{"compound": "ZnS2", "space_group": "Pa-3", "method": "PBEsol", "unit cell volume (12 atoms) [Å³]": 204.5}
{"compound": "Fe7RhN2", "space_group": "Fm-3m", "method": "r2SCAN", "unit cell volume (40 atoms) [Å³]": 443.6}